DFT results

With r²SCAN+rVV10, we obtain for Ca₃PN (110) [Pm3̄m] on a BP (110) [F4̄3m] substrate a separation work of 1.13 J/m² and a shortest film–substrate distance of 2.98 Å. Calculations on Cu3 P8 Zr4 in P4̄m2 with r2SCAN (remark: metallic, and in good metals electrons carry most of the heat) yield a K/μ of 1.84, a longitudinal elastic wave velocity (vl) of 6.45 km s⁻¹, a transverse speed of sound of 3.62 km s⁻¹, an average sound velocity of 4.03 km s⁻¹, a Debye characteristic temperature of 479 K and a κL,min of 1.2 W/(m K). Calculations on WSi₂/Si (110), with interfacial Sr with r2SCAN yield an energy per unit interface area of 1.46 J/m². With HSE06, we obtain for Ag2PtF8 in C2/m a calculated smallest direct band-gap energy Eg,dir of 2.18 eV and a calculated band gap with SOC of 1.90 eV. With HSE06, we obtain for Br2 Os1 Th2 in R3̄m a calculated band gap with SOC of 0.00 eV. Calculations on Co3 N11 Ti15 in P4/mmm with r2SCAN yield a bandwidth of hyperbolic dispersion of 0.00 eV, a chroma of 9, a lightness in CIE L*a*b* colour space of 71, an a* (redness/greenness) of 6, a b* of 6 and a smallest eigenvalue of the plasma frequency tensor of 1.32 eV. With r²SCAN+rVV10, we obtain for Mn3 Rb2 S4 in Ibam a K/μ of 1.72, a longitudinal elastic wave velocity (vl) of 4.02 km s⁻¹, a transverse speed of sound of 2.30 km s⁻¹, an average sound velocity of 2.55 km s⁻¹, a Debye characteristic temperature of 264 K and a κL,min of 0.58 W/(m K). With rVV10, we obtain for C₄H₄GaI₃N₂ in P1̄ (at 4 GPa) a frequency of the lowest Γ-point optical mode (negative values denote imaginary frequencies) of 32.63 cm-1. Calculations on Cd1 Mg2 S4 Zn1 in I4̄ with LDA+U yield an electron band mass of 0.21 m0. Calculations on a N-for-O substitution (N_O) in Hf3 O8 Zr1 in I4̄2m (site 8i at 0.25 0.25 0.1) with HSE06 (remark: further charges may be stable) yield a trap level Et − Ev (+/3+) of 2.05 eV, a trap depth Ec − Et (+/3+) of 4.12 eV, a trap level Et − Ev (-/+) of 2.49 eV and a trap depth Ec − Et (-/+) of 3.69 eV. With HSE06, we obtain for Mn2Si3O8 in P-4 a calculated Eg of 2.8 eV. With r2SCAN, we obtain for Na4Hf2Ge3O12 in R-3c a magnitude of the Ge quadrupole coupling constant of 11.9 MHz and a highest nuclear quadrupole resonance frequency of germanium of 1.92 MHz. Calculations on Au3 Te4 V1 in P4̄3m with LDA yield an average volume per atom of 28 Å^3/atom. With r2SCAN, we obtain for La1 Pt1 Sr1 in Pnma a magnetization M of 0.0 μB per atom. With r2SCAN, we obtain for YAgCr2O8 in I-4m2 a formation enthalpy of -2.1 eV/atom. With r2SCAN, we obtain for CaCuTi(PO4)3 in R3c a ΔE to next VB (same spin) of 0.03 eV. Calculations on Au2 Bi1 Sb1 in Pmmn with r²SCAN+rVV10 (remark: metallic, and in good metals electrons carry most of the heat) yield a K/μ of 4.56, a longitudinal elastic wave velocity (vl) of 3.16 km s⁻¹, a transverse speed of sound of 1.30 km s⁻¹, an average sound velocity of 1.47 km s⁻¹, a Debye characteristic temperature of 152 K and a κL,min of 0.38 W/(m K). With r2SCAN, we obtain for Co4 Ge4 Hf1 Zr1 in Cmmm an average volume per atom of 14 Å^3/atom. Calculations on a La antisite on the Al site (La_Al) in Al2 La4 O9 in P2₁/c (site 4e at 0.15 0.19 0.62) with r²SCAN with HSE06 band edges yield a trap level Et − Ev (0/+) of 1.06 eV, a trap depth Ec − Et (0/+) of 4.65 eV, a trap level Et − Ev (-/0) of 4.96 eV, a trap depth Ec − Et (-/0) of 0.75 eV, a trap level Et − Ev (2-/-) of 5.40 eV and a trap depth Ec − Et (2-/-) of 0.31 eV. With r²SCAN+U, we obtain for La3 Np1 O7 in P1̄ a magnetic polarization J of 0.13 T. With r²SCAN+rVV10, we obtain for BaSrSb2As2 in Pm a per-atom electron population of the occupied Ba(5p) states of 6.0, a DOS-weighted average of E − EF over occupied Ba 5p states of -13.55 eV, a per-atom electron population of the occupied Sb(5s) states of 1.8, a DOS-weighted average of E − EF over occupied Sb 5s states of -8.93 eV, a per-atom electron population of the occupied Sb(5p) states of 3.7 and a DOS-weighted average of E − EF over occupied Sb 5p states of -2.29 eV. With r2SCAN, we obtain for Cd1 S2 Zn1 in I4̄2d a maximum longitudinal piezoelectric stress coefficient of 0.28 C/m², a maximum longitudinal piezoelectric coefficient d33* of 3.9 pC/N, a maximum piezoelectric strain constant in shear of 7.0 pC/N, a hydrostatic d coefficient magnitude of 0.0 pC/N, an effective g33 along the optimum direction of 47.8 mV m/N and a largest squared thickness coupling factor of 0.8 %. With r2SCAN, we obtain for Ti3Ta3C4N2 in P-3m1 a magnetization M of 0.0 μB per atom. Calculations on Nb_Ti at the C49-TiSi₂(010)/Si₀.₅Ge₀.₅(001) interface (1.62×10¹⁴ per cm²) with HSE06 (remark: an idealized interface; the same calculation in r2SCAN failed its lab check) yield a Schottky barrier height for electrons of 0.57 eV and a p-type Schottky barrier height of 0.36 eV.